NbIrGa in P6̄2m, #189 | DFT (r2SCAN) (remark: metallic, and in good metals electrons carry most of the heat) | electronic thermal conductivity by Wiedemann Franz at 300 K: 13 W/(m K) | bulk over shear modulus: 2.19 | longitudinal sound speed: 5.38 km/s | transverse sound speed: 2.87 km/s | mean sound speed: 3.20 km/s | Debye temperature: 383 K | minimum lattice thermal conductivity: 1.0 W/(m K)
TiGe2 in Cmcm | DFT (r2SCAN) (remark: metallic, and in good metals electrons carry most of the heat) | electronic thermal conductivity by Wiedemann Franz at 300 K: 27 W/(m K) | bulk over shear modulus: 1.45 | longitudinal sound speed: 5.78 km/s | transverse sound speed: 3.46 km/s | mean sound speed: 3.83 km/s | Debye temperature: 452 K | minimum lattice thermal conductivity: 1.1 W/(m K)
Zr₃NbC₄ in Cmmm, #65 | DFT (r2SCAN) (remark: metallic, and in good metals electrons carry most of the heat) | electronic thermal conductivity by Wiedemann Franz at 300 K: 37 W/(m K) | bulk over shear modulus: 1.32 | longitudinal sound speed: 8.58 km/s | transverse sound speed: 5.27 km/s | mean sound speed: 5.82 km/s | Debye temperature: 745 K | minimum lattice thermal conductivity: 2.0 W/(m K)
MgPd₃Cu₂ in P3̄m1, #164 | DFT (r2SCAN) (remark: metallic, and in good metals electrons carry most of the heat) | electronic thermal conductivity by Wiedemann Franz at 300 K: 210 W/(m K) | bulk over shear modulus: 2.76 | longitudinal sound speed: 4.83 km/s | transverse sound speed: 2.39 km/s | mean sound speed: 2.68 km/s | Debye temperature: 332 K | minimum lattice thermal conductivity: 0.93 W/(m K)
MgHfZrPd in P4mm, #99 | DFT (r2SCAN) (remark: metallic, and in good metals electrons carry most of the heat) | electronic thermal conductivity by Wiedemann Franz at 300 K: 40 W/(m K) | bulk over shear modulus: 2.01 | longitudinal sound speed: 4.32 km/s | transverse sound speed: 2.36 km/s | mean sound speed: 2.63 km/s | Debye temperature: 289 K | minimum lattice thermal conductivity: 0.68 W/(m K)
Ir₃Cu in R3̄m, #166 | DFT (r2SCAN) (remark: metallic, and in good metals electrons carry most of the heat) | electronic thermal conductivity by Wiedemann Franz at 300 K: 110 W/(m K) | bulk over shear modulus: 1.87 | longitudinal sound speed: 5.24 km/s | transverse sound speed: 2.93 km/s | mean sound speed: 3.26 km/s | Debye temperature: 406 K | minimum lattice thermal conductivity: 1.1 W/(m K)
YPt₆B₂ in P6/mmm, #191 | DFT (r2SCAN) (remark: metallic, and in good metals electrons carry most of the heat) | electronic thermal conductivity by Wiedemann Franz at 300 K: 89 W/(m K) | bulk over shear modulus: 3.69 | longitudinal sound speed: 4.28 km/s | transverse sound speed: 1.91 km/s | mean sound speed: 2.16 km/s | Debye temperature: 253 K | minimum lattice thermal conductivity: 0.70 W/(m K)
Zr₃TaNi₂ in Fmm2, #42 | DFT (r2SCAN) (remark: metallic, and in good metals electrons carry most of the heat) | electronic thermal conductivity by Wiedemann Franz at 300 K: 11 W/(m K) | bulk over shear modulus: 4.74 | longitudinal sound speed: 4.54 km/s | transverse sound speed: 1.84 km/s | mean sound speed: 2.09 km/s | Debye temperature: 240 K | minimum lattice thermal conductivity: 0.68 W/(m K)